r2SCAN predicts that cubic IK₂O₆Y (Fm3̄m) has a volume of the unit cell of 556.7 Å³, a number of atoms in the cell of 40 and a volume per atom of 13.92 Å³.
r2SCAN gives Ti3Fe4In (P4/mmm) a cell volume V of 105.7 Å³ and a number of formula units Z of 1.
r2SCAN+D3(BJ) predicts that monoclinic Sn₂Te₆Zr (C2/m) (remark: doubtful: it relaxed to a cell whose proportions differ from the given one's by over 8%) has a cell volume V of 581.8 Å³ and a number of formula units Z of 2.
PET-OMat-S (machine-learned potential) predicts that In3P2As (P3m1) has a volume of the unit cell (Z = 1) of 164.9 Å³ and a volume per atom of 27.49 Å³.
PBEsol predicts that LaYRuCu (F-43m) has a volume of the unit cell of 332.5 Å³ and a number of formula units Z of 4.
r2SCAN predicts that trigonal MgNpO₆Pt (P3̄1c) has a cell volume (Z = 2) of 215.1 Å³.
PBEsol predicts that tetragonal Ag₂BGaO₄ (I4̄) has a volume of the unit cell of 178.0 Å³, a number of formula units Z of 2 and a volume per atom of 11.13 Å³.
PBEsol gives tetragonal Cd₅SSe₃Te (I4mm) a cell volume V of 458.1 Å³ and a number of formula units Z of 2.
PBE gives Sr2HfTiO6 (P4/mmm) a unit cell volume of 133.0 Å³ and a number of atoms in the cell of 10.
PET-MAD-S 1.6 (machine-learned potential) predicts that orthorhombic BaPdSn₂ (Cmcm) has a unit cell volume of 451.3 Å³, a number of formula units Z of 4 and a volume per atom of 28.21 Å³.
B3LYP gives beta-B₂HfO₅ a volume of the conventional unit cell of 277.1 Å³, a number of atoms in the cell of 32 and a volume per atom of 8.660 Å³.
HSE06 predicts that YCuP2 (I-4m2) has a conventional cell volume (8 atoms) of 141.7 Å³ and a volume per atom of 17.72 Å³.